{"compound": "VGaO2", "space_group": "R-3m", "method": "PBEsol+SOC", "density of states within about 0.2 eV of the Fermi energy [states/eV per atom]": 0.665}
{"compound": "Pd3Ag4", "space_group": "Immm", "system": "(010) surface, 5.9 Å film", "method": "r2SCAN", "density of states within about 0.2 eV of the Fermi energy [states/eV per atom]": 0.445}
{"compound": "Pt3Al", "space_group": "Pm-3m", "system": "+1.6% biaxial strain in the (110) plane", "method": "r2SCAN+SOC", "density of states within about 0.2 eV of the Fermi energy [states/eV per atom]": 0.626, "average Fermi velocity [10⁵ m/s]": 3.603, "strain energy per atom [meV atom⁻¹]": 9.577, "mean in-plane stress (negative in compression) [GPa]": 6.424}
{"compound": "Dy2RePt3Si4", "space_group": "P-4m2", "method": "HSE12", "density of states within about 0.2 eV of the Fermi energy [states/eV per atom]": 0.241, "DOS spin polarization near EF [%]": -1.55, "largest single-site spin moment (m_max) [μ_B]": 5.058}
{"compound": "Au2AgZn", "space_group": "P4/mmm", "system": "at 12 GPa", "method": "r2SCAN+SOC", "density of states within about 0.2 eV of the Fermi energy [states/eV per atom]": 0.252, "average Fermi velocity [10⁵ m/s]": 11.91}
{"compound": "Sr2Co4CuSb3", "space_group": "P-4m2", "system": "on the lattice of Sr2Rh4CuSb3", "method": "r2SCAN", "density of states within about 0.2 eV of the Fermi energy [states/eV per atom]": 0.566, "DOS spin polarization near EF [%]": -36.75, "largest single-site spin moment (m_max) [μ_B]": 1.836}
{"compound": "NaCl-type NpSb", "method": "PBEsol", "density of states within about 0.2 eV of the Fermi energy [states/eV per atom]": 4.191, "average Fermi velocity [10⁵ m/s]": 0.653, "DOS spin polarization near EF [%]": 96.50, "elastic tensor component C11 [GPa]": 197.7, "elastic tensor component C12 [GPa]": 5.73, "elastic tensor component C44 [GPa]": 0.19}
{"compound": "Nb4Mo", "space_group": "I4/m", "method": "optB86b-vdW", "density of states within about 0.2 eV of the Fermi energy [states/eV per atom]": 1.159}
{"compound": "Y4IrSe3", "space_group": "Cmmm", "system": "on the lattice of Y4IrS3", "method": "optB88-vdW", "density of states within about 0.2 eV of the Fermi energy [states/eV per atom]": 0.623}
{"compound": "YPd5Si", "space_group": "P4/mmm", "method": "HISS", "density of states within about 0.2 eV of the Fermi energy [states/eV per atom]": 0.114}
{"compound": "VIrCo", "space_group": "P6_3/mmc", "system": "+0.75% biaxial strain in the (0001) plane", "method": "SG4", "density of states within about 0.2 eV of the Fermi energy [states/eV per atom]": 0.709, "strain energy per atom [meV atom⁻¹]": 2.733, "mean in-plane stress (negative in compression) [GPa]": 4.893}
{"compound": "TiCrAs2", "space_group": "Pmc21", "method": "WC", "density of states within about 0.2 eV of the Fermi energy [states/eV per atom]": 0.701, "DOS spin polarization near EF [%]": -3.39, "largest single-site spin moment (m_max) [μ_B]": 2.292}
{"compound": "VRu7", "space_group": "Fm-3m", "system": "on the lattice of VNi7", "method": "r2SCAN", "remark": "doubtful", "density of states within about 0.2 eV of the Fermi energy [states/eV per atom]": 0.746}
{"compound": "CuSbS", "space_group": "Pmn2_1", "method": "HSE06", "density of states within about 0.2 eV of the Fermi energy [states/eV per atom]": 0.264}
{"compound": "NbCrN", "space_group": "P4/nmm", "system": "+1.5% shear strain between [100] and [001]", "method": "SOGGA", "density of states within about 0.2 eV of the Fermi energy [states/eV per atom]": 0.371, "strain energy per atom [meV atom⁻¹]": 1.013, "shear stress [GPa]": 1.969}
{"compound": "Ni2CuPb", "space_group": "I4/mmm", "method": "MS2", "density of states within about 0.2 eV of the Fermi energy [states/eV per atom]": 0.579, "average Fermi velocity [10⁵ m/s]": 4.980}
{"compound": "V2NiAl2B2", "space_group": "Cmmm", "method": "PBEsol", "density of states within about 0.2 eV of the Fermi energy [states/eV per atom]": 0.610}
{"compound": "ScGe2", "space_group": "Cmcm", "system": "(001) surface, 7.6 Å film", "method": "BEEF-vdW", "density of states within about 0.2 eV of the Fermi energy [states/eV per atom]": 0.545}
{"compound": "Cu2Al3", "space_group": "P-3m1", "method": "AM05", "density of states within about 0.2 eV of the Fermi energy [states/eV per atom]": 0.248}
{"compound": "RePd5", "space_group": "Cmmm", "system": "-2.4% biaxial strain in the (001) plane", "method": "optPBE-vdW", "density of states within about 0.2 eV of the Fermi energy [states/eV per atom]": 1.046, "strain energy per atom [meV atom⁻¹]": 15.56, "mean in-plane stress (negative in compression) [GPa]": -6.955}
{"compound": "IrCo", "space_group": "I41/amd", "system": "(001) surface, 9.3 Å film", "method": "PBEsol", "remark": "doubtful", "density of states within about 0.2 eV of the Fermi energy [states/eV per atom]": 1.418, "DOS spin polarization near EF [%]": -10.75, "largest single-site spin moment (m_max) [μ_B]": 1.390}
{"compound": "Mn3CoGa4", "space_group": "P4/mmm", "method": "PBEsol", "density of states within about 0.2 eV of the Fermi energy [states/eV per atom]": 0.449, "DOS spin polarization near EF [%]": -23.76, "largest single-site spin moment (m_max) [μ_B]": 2.451, "magnetocrystalline anisotropy energy (positive for an easy axis) [meV atom⁻¹]": 0.146, "MCA energy density (+ easy axis, − easy plane) [MJ/m³]": 1.877, "orbital moment of the most magnetic element [μ_B]": 0.023}
{"compound": "ScZrN2", "space_group": "P4/mmm", "system": "-1.5% uniaxial strain along [110], other dimensions held", "method": "LAK", "density of states within about 0.2 eV of the Fermi energy [states/eV per atom]": 0.215, "average Fermi velocity [10⁵ m/s]": 8.926, "strain energy per atom [meV atom⁻¹]": 5.273, "uniaxial stress (tension positive) [GPa]": -7.783}
{"compound": "Hf2Zr2CN3", "space_group": "P3m1", "system": "+1.5% biaxial strain in the (0001) plane", "method": "PBEsol", "density of states within about 0.2 eV of the Fermi energy [states/eV per atom]": 0.255, "strain energy per atom [meV atom⁻¹]": 9.532, "mean in-plane stress (negative in compression) [GPa]": 8.684}